Computed values

| compound | space group | functional | number density of carriers of each sign without doping at 900 K [cm⁻³] |
|---|---|---|---|
| CaAl2Te4 | P4/nbm | r2SCAN with spin–orbit coupling | 3.6e+15 |